formula  symmetry  system  functional  remark  result
Cu₂InGaTe₂Se₂  #5  substitutional Mg impurity at the Cu site, 2b site (0, 0.27, 0.5), under growth conditions most favorable to the defect  r2SCAN+rVV10 with HSE06 band edges  -  E_form (EF at midgap) 0.58 eV
scheelite-type BaMoO4  I41/a  -  HSE06+BSE  -  binding energy of the first direct exciton 2.054 eV; energy of the lowest optically active exciton 3.974 eV; 589 nm refractive index with excitonic contributions included 1.939
CaPtLi₂  #123  -  optPBE-vdW  -  lowest optical phonon frequency at Γ (imaginary shown as negative) -35.69 cm^-1
Ca₆Sb₂AsP  #14  P vacancy  r2SCAN+rVV10 with HSE06 band edges  further charges may be stable  unpaired electron number in the q = +3 state 0.00; unpaired electron number in the q = +2 state 1; unpaired electron number in the q = +1 state 0.00